compound, symmetry, system, functional, calculated Eg^dir [eV]
MoF6, P-31m, at 2 GPa, HSE06+D3, 6.022